{"compound": "Ba2AuAs2", "space_group": "C2/m, No. 12", "method": "r2SCAN+rVV10", "mean Bader charge (Ba) [e]": 1.31, "mean Bader charge (Au) [e]": -0.63, "mean Bader charge (As) [e]": -0.99}
{"compound": "MgAg2Ga6", "space_group": "P6/mmm, No. 191", "method": "r²SCAN", "mean Bader charge (Mg) [e]": 1.54, "mean Bader charge (Ag) [e]": -0.06, "mean Bader charge (Ga) [e]": -0.24}
{"compound": "Ba2PtZn6", "space_group": "P-3m1, No. 164", "method": "r²SCAN", "mean Bader charge (Ba) [e]": 1.19, "mean Bader charge (Pt) [e]": -1.33, "mean Bader charge (Zn) [e]": -0.17}
{"compound": "C14H14CuN4O8", "space_group": "P-1", "method": "r2SCAN+rVV10", "mean Bader charge (Cu) [e]": 1.21, "mean Bader charge (C) [e]": 0.86, "mean Bader charge (O) [e]": -1.25, "mean Bader charge (N) [e]": -1.34, "mean Bader charge (H) [e]": 0.15}
{"compound": "C15H15NO4S", "space_group": "P-1", "method": "r2SCAN+rVV10", "mean Bader charge (C) [e]": 0.13, "mean Bader charge (H) [e]": 0.10, "mean Bader charge (O) [e]": -1.31, "mean Bader charge (N) [e]": -1.32, "mean Bader charge (S) [e]": 3.19}
{"compound": "Hf2Mn7", "space_group": "C2/m, No. 12", "method": "r²SCAN", "mean Bader charge (Hf) [e]": 1.29, "mean Bader charge (Mn) [e]": -0.37}
{"compound": "Ag2Cr3TaS8", "space_group": "Pmna, No. 53", "method": "r²SCAN", "mean Bader charge (Ag) [e]": 0.48, "mean Bader charge (Cr) [e]": 1.41, "mean Bader charge (Ta) [e]": 2.25, "mean Bader charge (S) [e]": -0.93}
{"compound": "Ca2Pd3O8", "space_group": "R-3m, No. 166", "method": "r²SCAN", "mean Bader charge (Ca) [e]": 1.61, "mean Bader charge (Pd) [e]": 1.49, "mean Bader charge (O) [e]": -0.96}
{"compound": "C11H12N2O9", "space_group": "P-1, No. 2", "method": "r2SCAN+rVV10", "mean Bader charge (C) [e]": 0.45, "mean Bader charge (H) [e]": 0.18, "mean Bader charge (O) [e]": -0.87, "mean Bader charge (N) [e]": 0.36}
{"compound": "Ho8CoIn3", "space_group": "P63mc, No. 186", "method": "r²SCAN", "mean Bader charge (Ho) [e]": 1.14, "mean Bader charge (Co) [e]": -2.64, "mean Bader charge (In) [e]": -2.17}
{"compound": "V6C3N", "space_group": "R3, No. 146", "method": "r²SCAN", "mean Bader charge (V) [e]": 1.22, "mean Bader charge (C) [e]": -1.87, "mean Bader charge (N) [e]": -1.75}
{"compound": "TiO2 (titanium dioxide)", "space_group": "C2/m, No. 12", "method": "r²SCAN", "mean Bader charge (Ti) [e]": 2.36, "mean Bader charge (O) [e]": -1.18}
{"compound": "PtCu6Ag", "space_group": "P4/mmm, No. 123", "method": "r²SCAN", "mean Bader charge (Pt) [e]": -0.71, "mean Bader charge (Cu) [e]": 0.15, "mean Bader charge (Ag) [e]": -0.17}
{"compound": "Ca(NH3BH3)2(BH4)2", "space_group": "Aea2, No. 41", "method": "r2SCAN+rVV10", "mean Bader charge (Ca) [e]": 1.60, "mean Bader charge (B) [e]": 1.86, "mean Bader charge (N) [e]": -1.31, "mean Bader charge (H) [e]": -0.32}
{"compound": "TiV5Mo6", "space_group": "Immm", "method": "r²SCAN", "mean Bader charge (Ti) [e]": 1.09, "mean Bader charge (V) [e]": 0.62, "mean Bader charge (Mo) [e]": -0.70}
{"compound": "CsK2YbCr2O8", "space_group": "Cm, No. 8", "method": "r2SCAN+U", "mean Bader charge (Cs) [e]": 0.88, "mean Bader charge (K) [e]": 0.86, "mean Bader charge (Yb) [e]": 2.08, "mean Bader charge (Cr) [e]": 2.09, "mean Bader charge (O) [e]": -1.11}